First-principles data

Crystal & Space group & Method & Result \\
\hline
barium strontium tungsten oxide (Ba$_{2}$SrWO$_{6}$) & P2$_{1}$/c, #14 & r2SCAN & unit cell volume (Z = 2) 317.0 Å³ \\
CsCl-type NiAl & - & PBEsol & unit cell volume 23.44 Å³; number of atoms in the cell 2; volume per atom 11.72 Å³ \\
TaSi4C3Ge2 & R3m & GFN1-xTB (tight binding) & unit cell volume (hexagonal axes, 30 atoms) 425.1 Å³; volume per atom 14.17 Å³ \\
CrB4 & Immm & WC & unit cell volume 73.41 Å³; number of formula units Z 2 \\